* Nb2W3C2N3 (space group Pm): LDA conventional cell volume (10 atoms) 102.7 Å³
* zinc-blende cadmium telluride: HSE06 unit cell volume (Z = 4) 282.6 Å³
* hexagonal WSSe (space group #187): PBE+D3(BJ) cell volume 111.5 Å³, number of formula units Z 2
* trigonal Na₂IrF₆ (sodium hexafluoroiridate(IV)) (space group #162): r²SCAN unit-cell volume (9 atoms) 118.8 Å³, volume per atom 13.20 Å³
* orthorhombic La₃Pd₂Cu₉ (space group #71): r²SCAN conventional cell volume 482.2 Å³, number of formula units Z 2
* TaNi2Te2 (space group Pnma): r²SCAN+rVV10 unit cell volume 395.9 Å³, number of formula units Z 4
* monoclinic TiTa₂VS₈ (space group #10): BEEF-vdW unit cell volume 250.5 Å³, number of atoms in the cell 12
* tetragonal Sr₂AlNbO₆ (strontium aluminum niobate) (space group #123): HSE06 unit-cell volume 119.7 Å³, number of atoms in the cell 10
* orthorhombic Hf₂Ti₂CN (space group #65): OFR2 volume of the unit cell 168.9 Å³, number of formula units Z 2, volume per atom 14.07 Å³
* rock-salt holmium nitride: B3LYP cell volume 117.3 Å³, number of formula units Z 4
* Cs3CoBr5 (space group I4/mcm): PBE volume of the conventional unit cell 1497 Å³, number of formula units Z 4
* rock-salt calcium oxide: HSEsol conventional cell volume (Z = 4) 107.4 Å³, volume per atom 13.42 Å³
* tetragonal Zr₂ZnGa₅ (space group #139): r²SCAN unit cell volume 268.0 Å³, number of atoms in the cell 16, volume per atom 16.75 Å³
* tetragonal RbAuH₂ (space group #140): r²SCAN+rVV10 volume of the unit cell (16 atoms) 298.2 Å³
* A15 Ta3Au (space group Pm-3n): HISS unit cell volume (Z = 2) 141.2 Å³
* Be2AlVO6 (space group C2): r²SCAN volume of the unit cell 169.6 Å³, number of atoms in the cell 20